When Y4Ga2Si5 (P2/m) is calculated with DFT (r2SCAN), the mean interband ε″ (800–2500 nm) is 26.

We ran DFT (r2SCAN) on Cu3 Pd1 Rh1 (Cm) and found that its mean interband ε″ (800–2500 nm) is 64.

When Nb2NiSe4S2 (C2/m) is calculated with r²SCAN+rVV10, the mean interband ε″ (800–2500 nm) is 5.1.

When Ba2 P1 Pt1 Ru1 (P4/nmm) is calculated with r²SCAN+rVV10, the mean interband ε″ (800–2500 nm) is 17.